First-principles data

Q: What does r²SCAN give for SmAg₄In [P6₃mc, hexagonal] (remark: 4f moments left out)?
A: The magnetic moment is 0.00 μB/formula unit.

Task: estimate the r²SCANh result for In3AsS2 [Immm].
Answer: magnetic moment 0.00 μB/formula unit

Task: estimate the WC result for AlB2-type manganese diboride [P6/mmm, #191].
Answer: magnetic moment 0.00 μB/formula unit

Q: What does LDA give for orthorhombic RuNbO$_4$ [Cmmm, #65]?
A: The magnetic moment is 0.74 μB/formula unit.

Q: What does r²SCAN+rVV10 give for ScAsTe [Pnma]?
A: The magnetic moment is 0.00 μB/formula unit.

Q: What does r²SCAN+D3 give for olivine lithium iron phosphate (remark: D3 may have made this false; in its own antiferromagnetic order)?
A: The magnetic moment is 0.00 μB/formula unit.

Task: estimate the r²SCAN+rVV10 result for monoclinic SrZr$_2$N$_2$I$_4$ [P2$_1$/m, #11].
Answer: magnetic moment 0.00 μB/formula unit

Task: estimate the r²SCAN result for orthorhombic Co$_2$CuGe$_2$ [Pmma, #51].
Answer: magnetic moment 0.89 μB/formula unit

Q: What does r²SCAN+rVV10 give for cubic Mg$_3$SbO [Pm$\bar{3}$m, #221]?
A: The magnetic moment is 0.00 μB/formula unit.

Q: What does PBE give for CsTaO3 [C2/m]?
A: The magnetic moment is 0.00 μB/formula unit.

Task: estimate the r²SCAN result for triclinic Ca$_4$ZrN$_4$ [P$\bar{1}$, #2].
Answer: magnetic moment 0.00 μB/formula unit

Q: What does HSE06 give for monoclinic InFeI$_3$ [C2/m, #12] (remark: another spin order may be lower)?
A: The magnetic moment is 4.0 μB/formula unit.

Q: What does PBEsol give for tetragonal Mo$_2$Co [I4/mcm, #140]?
A: The magnetic moment is 0.00 μB/formula unit.

Q: What does MS1 give for BaMoSe3 [P63/mmc] (remark: another spin order may be lower)?
A: The magnetic moment is 1.48 μB/formula unit.

Task: estimate the TPSS result for AlMoCo6 [P4/mmm] (remark: another spin order may be lower).
Answer: magnetic moment 4.33 μB/formula unit

Q: What does r²SCAN give for rhombohedral Cr$_3$SnS$_8$ [R$\bar{3}$m, #166] (remark: the magnetic order is undecided)?
A: The magnetic moment is 6.27 μB/formula unit.